DFT results

1. Ca₃Mg₃Zn₈ in Immm, No. 71: DFT (r2SCAN) unscreened Drude plasma energy 4.60 eV, unscreened plasma energy (minimum over polarisation directions) 4.02 eV, position of the lowest plasmon resonance 11.25 eV, −ε_1/ε_2 at 633 nm 1.2, α_s (opaque sample) 26 %, visible transmittance T_vis at a film thickness of 10 nm 28 %
2. CuZn₂AlTe₄ in I4̄2m, No. 121, Co_{Zn}, in the growth that favours it most: r²SCAN+rVV10 with HSE06 band edges defect formation energy at mid-gap 0.33 eV
3. C16H4Cl4Bi4 in P-1: rVV10 volume per atom 16.9 Å³/atom
4. Cs2RbCo2F7 in Imm2: r²SCAN+U Néel point 67 K, mean-field critical temperature 126 K, Curie–Weiss temperature -132 K, magnon band width 22 meV, speed of the fastest magnons 8.9 km/s
5. ScNb₄C₄H in I4/m, No. 87: PBEsol with the coupling to phonons electronic specific heat coefficient γ 15.95 mJ/(mol K²)
6. zinc blende mercuric telluride, +2.4% biaxial strain in the (001) plane: Stillinger-Weber (force field) wavenumber of the lowest-lying optical phonon at the Brillouin zone centre (negative if imaginary) 166.8 cm^-1
7. La2Co3 in Cmce: DFT (r2SCAN) d ln μ/d ln V of the magnetic moment μ 0.91, inverse volume compressibility 63.3 GPa
8. thorium nitride iodide in P4/nmm, No. 129, V_{I}, in the growth that favours it most: r²SCAN+rVV10 with HSE06 band edges (remark: further charges may be stable) formation energy at the VBM for charge state +1 -1.71 eV, formation energy at the VBM for charge state 0 1.02 eV, formation energy at the VBM for charge state -1 4.45 eV
9. AlPO4·2H2O in P21/c, (001) surface, ending in half a plane of H over O: DFT (r2SCAN) position of filled surface states above the valence band edge 0.58 eV, isotropic surface stress f (tensile positive) 1.1 N/m
10. Zr4N in Cmce, (001) surface, ending in half a plane of N over Zr: DFT (r2SCAN) E_surf 2.05 J m-2
11. SrZn(AsO₄)(OH) in P2₁2₁2₁, No. 19: DFT (r2SCAN) electron polaron coupling constant α 2.33, conduction-band polaron binding energy 122 meV, e⁻ polaron eff. mass 0.64 mₑ, Fröhlich coupling constant α for holes 5.93, mean energy of the longitudinal polar phonons 51 meV
12. Ta₅Ru₆Ge in Immm, No. 71: DFT (r2SCAN) volume-normalized absorption cross section of a small nanosphere in water (400–700 nm) 7.7 μm²/μm³, volume-normalized absorption cross section of a small nanosphere in water (700–1350 nm) 3.3 μm²/μm³
13. calcite-type indium orthoborate, Oᵢ, in the growth that favours it most: r²SCAN with HSE06 band edges formation energy at the VBM for charge state +2 2.88 eV, formation energy at the VBM for charge state +1 2.92 eV, formation energy at the VBM for charge state 0 3.92 eV, formation energy at the VBM for charge state -1 6.45 eV, formation energy at the VBM for charge state -2 9.36 eV
14. HfCo₂Pd in P4/mmm, No. 123: DFT (r2SCAN) volume-normalized absorption cross section of a small nanosphere in water (400–700 nm) 8.2 μm²/μm³, volume-normalized absorption cross section of a small nanosphere in water (700–1350 nm) 3.3 μm²/μm³
15. K₂CrHf₂S₆ in C2/m, No. 12: DFT (r2SCAN) EFG V_zz (K) -2.53 ×10²¹ V/m², potassium electric field gradient (EFG) asymmetry parameter 0.13, K quadrupolar coupling magnitude 3.69 MHz, highest NQR transition frequency for K 1.85 MHz, EFG V_zz (Cr) 7.09 ×10²¹ V/m², chromium electric field gradient (EFG) asymmetry parameter 0.30
16. ordered InAs₀.₇₅P₀.₂₅ in P4̄3m, No. 215, P_{In}: hybrid DFT (HSE06) (+2/+1) thermodynamic transition level above the valence band edge 0.64 eV, (+2/+1) thermodynamic transition level below the conduction band edge 0.02 eV, (+1/0) thermodynamic transition level above the valence band edge 0.65 eV, (+1/0) thermodynamic transition level below the conduction band edge 0.00 eV